First-principles data

With r²SCAN, we obtain for LaRh2SbAs (space group P4/nmm) a PDOS(E_F) of arsenic 4p orbitals per eV per atom of As of 0.20.
With r²SCAN, we obtain for Gd4MgRh (space group No. 216) a PDOS(E_F) of gadolinium 5d orbitals per eV per atom of Gd of 0.72, a PDOS(E_F) of gadolinium 4f orbitals per eV per atom of Gd of 0.022 and a PDOS(E_F) of rhodium 4d orbitals per eV per atom of Rh of 0.15.
Calculations on ordered ScSb0.5P0.5 (space group No. 166) with r²SCAN yield a PDOS(E_F) of scandium 3d orbitals per eV per atom of Sc of 0.23, a PDOS(E_F) of antimony 5s orbitals per eV per atom of Sb of 0.001, a PDOS(E_F) of antimony 5p orbitals per eV per atom of Sb of 0.17 and a PDOS(E_F) of phosphorus 3p orbitals per eV per atom of P of 0.057.
Calculations on Pt8Zn2Ga (space group No. 12) with r²SCAN yield a PDOS(E_F) of platinum 5d orbitals per eV per atom of Pt of 0.83, a PDOS(E_F) of zinc 3d orbitals per eV per atom of Zn of 0.011, a PDOS(E_F) of gallium 4s orbitals per eV per atom of Ga of 0.058 and a PDOS(E_F) of gallium 4p orbitals per eV per atom of Ga of 0.20.